Simulation summary

tetragonal manganese iron silicide (Mn$_6$Fe$_6$Si$_5$) (I4/mmm, #139) by PBE -> largest atomic moment 2.58 μB, magnetisation 0.53 T, size of the spin polarisation at Fermi level 29 %, lead of parallel spins over the best other order -25 meV per magnetic atom